* (10$\bar{1}$0)-oriented 4H-ZnS surface in P6$_{3}$mc, top layer half a layer of Zn$_{2}$S$_{2}$, then ZnS: DFT (r2SCAN) specific surface energy 0.7 J m⁻²
* (001)-oriented Cs$_{2}$CaF$_{4}$ surface in I4/mmm, thickness t = 22.1 Å: hybrid DFT (HSE06) specific surface energy 0.1 J m⁻²
* (102)-oriented paraelectric SbSI surface in Pnma: r2SCAN+rVV10 specific surface energy 0.2 J m⁻²
* (10$\bar{1}$0)-oriented Ba$_{7}$Sr$_{4}$Ca surface in P$\bar{3}$m1, thickness t = 17.5 Å: HSE03 (remark: doubtful: it includes the strain energy of another functional's geometry) specific surface energy 0.4 J m⁻²
* (010)-oriented NiUSe$_{3}$ surface in Pnma, top layer half a layer of Ni, then Se: DFT (r2SCAN) specific surface energy 0.6 J m⁻²
* (10$\bar{1}$)-oriented C$_{6}$F$_{8}$ surface in P2$_{1}$/c: r2SCAN+D4 specific surface energy 0.1 J m⁻²
* (111)-oriented Cs$_{2}$AgNdBr$_{6}$ surface in Fm$\bar{3}$m: r2SCAN+rVV10 specific surface energy 0.2 J m⁻²
* (311)-oriented CaF2-type NiSi$_{2}$ surface, thickness t = 9.8 Å: DFT-PBEsol specific surface energy 1.6 J m⁻²
* (10$\bar{1}$0)-oriented Sr$_{3}$CaSi$_{8}$ surface in R32: DFT (r2SCAN) specific surface energy 0.8 J m⁻²
* (011)-oriented CoPd$_{5}$Si$_{2}$ surface in P2$_{1}$/m: DFT (r2SCAN) specific surface energy 1.5 J m⁻²
* (11$\bar{2}$0)-oriented Gd$_{5}$Ge$_{3}$C surface in P6$_{3}$/mcm: DFT (r2SCAN) specific surface energy 1.1 J m⁻²
* La2SiO4Se in Pbcm, (010) surface, ending in La over 2 O: DFT (r2SCAN) specific surface energy 1.0 J m⁻²